Computed values

crystal  space group  case  method  result
Au3Ag2In4  P3m1, no. 156  -  GGA-PBEsol  G_Hill 11.22 GPa; Young's modulus (Voigt–Reuss–Hill average) 32.23 GPa; elastic stiffness coefficient c11 98.14 GPa; elastic stiffness coefficient c12 83.15 GPa; elastic stiffness coefficient c13 69.87 GPa; elastic stiffness coefficient c33 111.6 GPa
Ga4GeO4  I-4, no. 82  -  SevenNet-l3i5 (machine-learned potential)  G_Hill 21.57 GPa; Young's modulus (Voigt–Reuss–Hill average) 58.36 GPa; elastic stiffness coefficient c11 76.49 GPa; elastic stiffness coefficient c12 50.21 GPa; elastic stiffness coefficient c13 63.02 GPa; elastic stiffness coefficient c33 112.5 GPa
PRhF6  R-3, no. 148  -  GGA-PBEsol  G_Hill 11.77 GPa; Young's modulus (Voigt–Reuss–Hill average) 29.97 GPa; elastic stiffness coefficient c11 35.17 GPa; elastic stiffness coefficient c12 8.07 GPa; elastic stiffness coefficient c13 18.68 GPa; elastic stiffness coefficient c33 43.42 GPa
ZrMoSe4  P-6m2, no. 187  -  DFT-LDA  G_Hill 20.27 GPa; Young's modulus (Voigt–Reuss–Hill average) 53.25 GPa; elastic stiffness coefficient c11 133.2 GPa; elastic stiffness coefficient c12 59.80 GPa; elastic stiffness coefficient c13 13.90 GPa; elastic stiffness coefficient c33 52.71 GPa
Ba3SrPt2I2  Pm  -  PET-MAD-S 1.6 (machine-learned potential)  G_Hill 12.31 GPa; Young's modulus (Voigt–Reuss–Hill average) 32.34 GPa; highest zone-center phonon frequency of the computed cell 130.6 cm⁻¹; energy of mixing ΔE_mix (reference states: Sr2PtI and Ba2PtI, both in space group P21/m) -7.326 meV per atom; Poisson's ratio (Voigt–Reuss–Hill average) 0.313; isotropic aggregate V_P 2.611 km s⁻¹
HfPt2S5Se  P3m1, no. 156  -  rVV10  G_Hill 29.00 GPa; Young's modulus (Voigt–Reuss–Hill average) 71.99 GPa; elastic stiffness coefficient c11 157.5 GPa; elastic stiffness coefficient c12 42.44 GPa; elastic stiffness coefficient c13 20.74 GPa; elastic stiffness coefficient c33 37.99 GPa
Ta4CrFe3  I4/mmm, no. 139  ordering with I4/mmm symmetry, 50% of pairs unlike  MACE-MPA-0 (machine-learned potential)  G_Hill 88.22 GPa; Young's modulus (Voigt–Reuss–Hill average) 235.2 GPa; highest zone-center phonon frequency of the computed cell 283.9 cm⁻¹; E − E(P4/mmm ordering) -5.229 meV per atom; Poisson's ratio (Voigt–Reuss–Hill average) 0.333; isotropic aggregate V_P 5.097 km s⁻¹
HgZn4Te5  P3m1, no. 156  -  MACE-MPA-0 (machine-learned potential)  G_Hill 18.89 GPa; Young's modulus (Voigt–Reuss–Hill average) 49.58 GPa; elastic stiffness coefficient c11 70.48 GPa; elastic stiffness coefficient c12 35.17 GPa; elastic stiffness coefficient c13 25.19 GPa; elastic stiffness coefficient c33 83.72 GPa
InAl4P5  I-4m2  -  MACE-MPA-0 (machine-learned potential)  G_Hill 41.39 GPa; Young's modulus (Voigt–Reuss–Hill average) 107.8 GPa; elastic stiffness coefficient c11 158.5 GPa; elastic stiffness coefficient c12 40.73 GPa; elastic stiffness coefficient c13 74.01 GPa; elastic stiffness coefficient c33 120.9 GPa
BaCaAs2  P-6m2, no. 187  -  SevenNet-0 (machine-learned potential)  G_Hill 16.72 GPa; Young's modulus (Voigt–Reuss–Hill average) 43.64 GPa; elastic stiffness coefficient c11 59.42 GPa; elastic stiffness coefficient c12 27.62 GPa; elastic stiffness coefficient c13 26.37 GPa; elastic stiffness coefficient c33 56.08 GPa
Pd7Cu  Fm-3m, no. 225  -  GGA-PBEsol  G_Hill 58.49 GPa; Young's modulus (Voigt–Reuss–Hill average) 159.9 GPa; elastic stiffness coefficient c11 246.7 GPa; elastic stiffness coefficient c12 177.2 GPa; elastic stiffness coefficient c44 82.87 GPa; Poisson's ratio (Voigt–Reuss–Hill average) 0.367
GdSbO4  P2/c, no. 13  -  GGA-PBEsol  G_Hill 71.25 GPa; Young's modulus (Voigt–Reuss–Hill average) 180.7 GPa; largest local magnetic moment (spin contribution) 6.855 Bohr magnetons; Poisson's ratio (Voigt–Reuss–Hill average) 0.268; isotropic aggregate V_P 5.500 km s⁻¹; S-wave velocity of the polycrystalline material 3.097 km s⁻¹